First-principles data

r2SCAN+rVV10 gives Sn5O6 [P21/c] (at T = 600 K) an ω at 50% κ_ph accumulation (100 nm grains) of 50 cm^-1 and an ω at 90% κ_ph accumulation (100 nm grains) of 189 cm^-1.
r2SCAN meta-GGA gives calcium zirconium trioxide [R3c] (at T = 300 K) an ω at 50% κ_ph accumulation (100 nm grains) of 106 cm^-1 and an ω at 90% κ_ph accumulation (100 nm grains) of 277 cm^-1.
r2SCAN meta-GGA gives Li4Ba3As4 [Immm] (at T = 300 K) an ω at 50% κ_ph accumulation (100 nm grains) of 49 cm^-1 and an ω at 90% κ_ph accumulation (100 nm grains) of 108 cm^-1.
r2SCAN meta-GGA predicts that WFeSi [F-43m] (at T = 600 K) has an ω at 50% κ_ph accumulation (100 nm grains) of 116 cm^-1 and an ω at 90% κ_ph accumulation (100 nm grains) of 333 cm^-1.
r2SCAN+U predicts that LiCrCl4 [Imma] (at T = 300 K) has an ω at 50% κ_ph accumulation (100 nm grains) of 62 cm^-1 and an ω at 90% κ_ph accumulation (100 nm grains) of 171 cm^-1.
r2SCAN+rVV10 gives BaAgN [C2/m] (at 300 K) an ω at 50% κ_ph accumulation (100 nm grains) of 45 cm^-1 and an ω at 90% κ_ph accumulation (100 nm grains) of 121 cm^-1.
r2SCAN+U predicts that ZnNi9O10 [P-1] (at T = 600 K) has an ω at 50% κ_ph accumulation (100 nm grains) of 113 cm^-1 and an ω at 90% κ_ph accumulation (100 nm grains) of 282 cm^-1.
r2SCAN meta-GGA gives BiPtSbO6 [P-31c] (at 300 K) an ω at 50% κ_ph accumulation (100 nm grains) of 71 cm^-1 and an ω at 90% κ_ph accumulation (100 nm grains) of 210 cm^-1.
r2SCAN meta-GGA gives SrRh2(P2O7)2 [P-1] (at T = 600 K) an ω at 50% κ_ph accumulation (100 nm grains) of 75 cm^-1 and an ω at 90% κ_ph accumulation (100 nm grains) of 393 cm^-1.
r2SCAN+rVV10 predicts that BaSrMgP2 [Cmc21] (at 300 K) has an ω at 50% κ_ph accumulation (100 nm grains) of 55 cm^-1 and an ω at 90% κ_ph accumulation (100 nm grains) of 196 cm^-1.
r2SCAN+U gives FeOF [P42/m] (at 300 K) an ω at 50% κ_ph accumulation (100 nm grains) of 123 cm^-1 and an ω at 90% κ_ph accumulation (100 nm grains) of 256 cm^-1.
r2SCAN+rVV10 gives AgCuPSe4 [I-4] (at 300 K) an ω at 50% κ_ph accumulation (100 nm grains) of 29 cm^-1 and an ω at 90% κ_ph accumulation (100 nm grains) of 95 cm^-1.
r2SCAN+U gives Bi3FeO7 [P21] (at T = 300 K) an ω at 50% κ_ph accumulation (100 nm grains) of 42 cm^-1 and an ω at 90% κ_ph accumulation (100 nm grains) of 192 cm^-1.
r2SCAN+rVV10 predicts that Ba2HfSe2S2 [I4/mmm] (at T = 300 K) has an ω at 50% κ_ph accumulation (100 nm grains) of 63 cm^-1 and an ω at 90% κ_ph accumulation (100 nm grains) of 157 cm^-1.
r2SCAN meta-GGA predicts that Ti3GeO8 [C222] (at T = 300 K) has an ω at 50% κ_ph accumulation (100 nm grains) of 118 cm^-1 and an ω at 90% κ_ph accumulation (100 nm grains) of 281 cm^-1.
r2SCAN+U predicts that brannerite-type cobalt(II) metavanadate (at T = 300 K) has an ω at 50% κ_ph accumulation (100 nm grains) of 114 cm^-1 and an ω at 90% κ_ph accumulation (100 nm grains) of 599 cm^-1.
r2SCAN meta-GGA gives LaRhTeO6 [P-31c] (at 600 K) an ω at 50% κ_ph accumulation (100 nm grains) of 81 cm^-1 and an ω at 90% κ_ph accumulation (100 nm grains) of 294 cm^-1.
r2SCAN meta-GGA gives ScGa(BO3)2 [R-3] (at T = 600 K) an ω at 50% κ_ph accumulation (100 nm grains) of 132 cm^-1 and an ω at 90% κ_ph accumulation (100 nm grains) of 321 cm^-1.
r2SCAN+rVV10 predicts that BaCa2P2 [P-3m1] (at T = 300 K) has an ω at 50% κ_ph accumulation (100 nm grains) of 69 cm^-1 and an ω at 90% κ_ph accumulation (100 nm grains) of 253 cm^-1.
r2SCAN+rVV10 predicts that CaIn2SnTe4 [P2/m] (at 300 K) has an ω at 50% κ_ph accumulation (100 nm grains) of 44 cm^-1 and an ω at 90% κ_ph accumulation (100 nm grains) of 77 cm^-1.
r2SCAN+rVV10 gives GaGeSe [R-3m] (at T = 600 K) an ω at 50% κ_ph accumulation (100 nm grains) of 66 cm^-1 and an ω at 90% κ_ph accumulation (100 nm grains) of 118 cm^-1.
r2SCAN+U predicts that chromous oxide [Cccm] (at T = 600 K) has an ω at 50% κ_ph accumulation (100 nm grains) of 116 cm^-1 and an ω at 90% κ_ph accumulation (100 nm grains) of 271 cm^-1.
r2SCAN+rVV10 predicts that LiBa2GaS4 [P21/m] (at T = 300 K) has an ω at 50% κ_ph accumulation (100 nm grains) of 56 cm^-1 and an ω at 90% κ_ph accumulation (100 nm grains) of 296 cm^-1.
r2SCAN+rVV10 gives Zn3(AsO4)2·8H2O [C2/m] (at 300 K) an ω at 50% κ_ph accumulation (100 nm grains) of 66 cm^-1 and an ω at 90% κ_ph accumulation (100 nm grains) of 140 cm^-1.